When blue gold (AuIn2) (-0.8% uniaxial strain parallel to [111]) is calculated with HISS, the lowest zone-center optical phonon frequency (negative if imaginary) is 115.8 1/cm.

When Ru2RhCo4Ni (P4/mmm, no. 123) is calculated with r2SCAN meta-GGA (remark: doubtful), the lowest zone-center optical phonon frequency (negative if imaginary) is 124.5 1/cm.

We ran r2SCAN meta-GGA on CaO (-1.6% uniaxial strain parallel to [110]) and found that its lowest zone-center optical phonon frequency (negative if imaginary) is 274.1 1/cm, its average electronic part of the relative permittivity is 3.528 and its polarization-averaged long-wavelength refractive index is 1.878. As measured, unstrained CaO (Fm-3m) has an electronic permittivity of 3.28 (square of refractive index). As measured, unstrained CaO (cubic, Fm-3m) has a refractive index of 1.837 (293 K).

When WC-type TaC (P-6m2, no. 187) (shear strain of +2.25% between the [11-20] and [1-100] directions) is calculated with HSE06 hybrid DFT, the lowest zone-center optical phonon frequency (negative if imaginary) is 505.6 1/cm.

When SrMgAg2In2 (P-3m1) (+3% shear strain between [1-100] and [0001]) is calculated with r2SCAN meta-GGA, the lowest zone-center optical phonon frequency (negative if imaginary) is 50.24 1/cm.

We ran r2SCAN meta-GGA on ordered CdS0.25Se0.75 (Pm, no. 6) ((001) plane strained biaxially by +0.8%) and found that its lowest zone-center optical phonon frequency (negative if imaginary) is 35.50 1/cm.

We ran HSE06 hybrid DFT on ordered Sr0.25Ca0.75S (P4/mmm, no. 123) and found that its lowest zone-center optical phonon frequency (negative if imaginary) is 75.51 1/cm.

We ran PET-MAD-S 1.6 (machine-learned potential) on NaGaIn2Cl6 (R-3, no. 148) and found that its lowest zone-center optical phonon frequency (negative if imaginary) is 32.93 1/cm.